First-principles data

MoVTe4 (P-6m2) by PBEsol+DMFT -> max. long-lived d moment (PM state) 0.811 Bohr magnetons, largest instantaneous d-shell magnetic moment 2.026 Bohr magnetons, quasiparticle mass enhancement factor m*/m_b 1.808
NaIn2TiI6 (P1) by r²SCAN+U+rVV10 -> V/N 38 Å3/atom